Within r2SCAN + SOC, LaCo2Zn in R3m is found to have a spin magnetisation of 0.45 T. MnPd14Pt in Amm2 was studied in r2SCAN + SOC, where its spin magnetisation equals 0.48 T.